{"formula": "Rb5SrK2Zn4Ge4", "sg": "P1", "case": "close pair", "xc": "r2SCAN meta-GGA", "shortest Sr···Sr pair distance d_min [Å]": 4.059}